Computed values

monoclinic Sr2AsF (P2_1/c) was studied in r2SCAN, where its unit-cell volume equals 413.0 Å³ and its number of atoms in the cell equals 16.
rhombohedral Ti4NbN5 (R-3m) was studied in PBEsol, where its unit-cell volume (hexagonal axes, Z = 3) equals 286.1 Å³.